r2SCAN+U gives monoclinic NiAu2AlO6 (C2/c, monoclinic) a Ni–O nearest-neighbor distance of 1.85 angstrom, an Al–O nearest-neighbor distance of 1.90 angstrom and an Au–O nearest-neighbor distance of 1.97 angstrom.
DFT (r2SCAN) predicts that orthorhombic Ru3PtGa4 (Pmmm, orthorhombic) has a Ru–Ga nearest-neighbor distance of 2.55 angstrom and a Pt–Ga nearest-neighbor distance of 2.61 angstrom.